First-principles data

## Pt₄SSe₇ [P3m1]
rVV10 results
formation energy: -0.36 eV/atom

## NdCo₁₂B₆ [R3̄m]
r2SCAN results
formation energy: -0.24 eV/atom